DFT results

crystal; space group; theory; remark; result
Au₃Cu₂Ag; C2/m; DFT-PBEsol; -; conventional cell volume (Z = 2) 181.7 Å³
SiO2; C2/m; PET-OMat-S (machine-learned potential); -; conventional cell volume (Z = 8) 222.9 Å³
Mg5Se2Te3; I-4m2; TM; -; "conventional cell volume 600.7 Å³; number of formula units Z 2"
Mg2ZnSi2GeP6; Cm; SevenNet-l3i5 (machine-learned potential); -; "conventional cell volume 516.9 Å³; number of atoms in the cell 24"
La₂₈Pd₁₁As; Cm; DFT-r2SCAN; -; "conventional cell volume 2477 Å³; number of formula units Z 2"
Eu3Ge5; P-62m; r2SCAN+rVV10; -; "conventional cell volume (Z = 1) 191.4 Å³; volume per atom 23.93 Å³"
Ru₂C₃; P6₃/mmc; DFT-PBEsol; -; "conventional cell volume 90.94 Å³; number of atoms in the cell 10"
TiCoCuAl; P4mm; MACE-MPA-0 (machine-learned potential); doubtful: it relaxed to a cell whose proportions differ from the given one's by over 8%; "conventional cell volume (Z = 1) 52.40 Å³; volume per atom 13.10 Å³"
NbP; Fm-3m; DFT-PBEsol; -; conventional cell volume (Z = 4) 126.5 Å³
Ni3Se2; Cmcm; DFT-r2SCAN; -; "conventional cell volume 275.3 Å³; number of atoms in the cell 20"
MgHg₂; Pnma; DFT-r2SCAN; -; "conventional cell volume 262.3 Å³; number of formula units Z 4; volume per atom 21.86 Å³"
Ag₂HgI₄; P4̄2m; DFT-PBEsol; -; "conventional cell volume 253.4 Å³; number of formula units Z 1"
La2Pt3Cd3; Amm2; optB88-vdW; -; "conventional cell volume (16 atoms) 364.5 Å³; volume per atom 22.78 Å³"
GeSi₃; R3m; SevenNet-0 (machine-learned potential); -; "conventional cell volume (hexagonal axes) 253.5 Å³; number of formula units Z 3; volume per atom 21.12 Å³"
HfNbO4; P-4m2; PET-OMat-S (machine-learned potential); -; conventional cell volume (Z = 1) 66.74 Å³
Hf4S7Se; Cm; r2SCAN+D3(BJ); -; "conventional cell volume 546.2 Å³; number of atoms in the cell 24; volume per atom 22.76 Å³"
RbKHfCl6; I-4; PET-OMAD-S+D3(BJ) (machine-learned potential); -; "conventional cell volume 467.2 Å³; number of formula units Z 2"
MgAl3B8; C2/m; PET-OMat-S (machine-learned potential); -; "conventional cell volume (Z = 4) 418.3 Å³; volume per atom 8.715 Å³"
HfTiO4; P-4m2; DFT-PBE; -; "conventional cell volume (6 atoms) 64.56 Å³; volume per atom 10.76 Å³"
Li2O; Pnma; DFT-r2SCAN; -; "conventional cell volume (12 atoms) 90.79 Å³; volume per atom 7.566 Å³"
TaWPS; Pmm2; DFT-r2SCAN; -; "conventional cell volume (4 atoms) 59.84 Å³; volume per atom 14.96 Å³"
LiNbN₂; P6₃/mmc; r2SCAN+rVV10; -; conventional cell volume (Z = 2) 84.08 Å³
ScMoN₃; Ama2; rMS-RPBEl; -; "conventional cell volume (20 atoms) 268.1 Å³; volume per atom 13.41 Å³"
Sr₃Mg₄Ge₄; Immm; DFT-r2SCAN; -; "conventional cell volume 533.3 Å³; number of formula units Z 2"